| Crystal | Method | Remark | Result |
|---|---|---|---|
| a-Zr–Hf–Al–O–N (14.1 at.% Zr, 13.8 at.% Hf, 7.4 at.% Al, 60.1 at.% O and 4.5 at.% N) | r²SCAN+rVV10 | a learned potential made the glass | ⟨Z*⟩ of Al 2.99 e; ⟨Z*⟩ of Hf 4.94 e; ⟨Z*⟩ of N -3.08 e; ⟨Z*⟩ of O -2.46 e; ⟨Z*⟩ of Zr 5.03 e |
| amorphous Hf57Ta29Zr14 oxide | r²SCAN+rVV10 | a learned potential made the glass | ⟨Z*⟩ of Hf 5.10 e; ⟨Z*⟩ of O -2.51 e; ⟨Z*⟩ of Ta 5.90 e; ⟨Z*⟩ of Zr 5.21 e |
| a-AsSeS (atomic ratio As:Se:S = 37:24:39) | r²SCAN+rVV10 | a learned potential made the glass | ⟨Z*⟩ of As 1.88 e; ⟨Z*⟩ of S -1.17 e; ⟨Z*⟩ of Se -1.03 e |
| amorphous Ti69Nb19Hf12 oxide | r²SCAN+rVV10 | a learned potential made the glass | ⟨Z*⟩ of Hf 5.63 e; ⟨Z*⟩ of Nb 6.37 e; ⟨Z*⟩ of O -2.63 e; ⟨Z*⟩ of Ti 5.22 e |
| a-Zr–Ta–Si–Nb–O (18 at.% Zr, 8.5 at.% Ta, 3.2 at.% Si, 1.9 at.% Nb and 68.4 at.% O) | r²SCAN+rVV10 | a learned potential made the glass | ⟨Z*⟩ of Nb 5.58 e; ⟨Z*⟩ of O -2.43 e; ⟨Z*⟩ of Si 3.69 e; ⟨Z*⟩ of Ta 5.76 e; ⟨Z*⟩ of Zr 5.22 e |